Pd3PtGe4 in Pm / DFT (r2SCAN) / unit cell volume 129.7 Å³ / number of atoms in the cell 8 / volume per atom 16.22 Å³
LiAgS in F-43m / MS2 / cell volume (12 atoms) 213.0 Å³ / volume per atom 17.75 Å³
CdZn$_2$PAs in No. 99 / DFT (PBE) / volume of the conventional unit cell (5 atoms) 107.7 Å³
Cu$_2$ZnSnTe$_3$Se in No. 1 / DFT (r2SCAN) / volume of the conventional unit cell 217.4 Å³ / number of atoms in the cell 8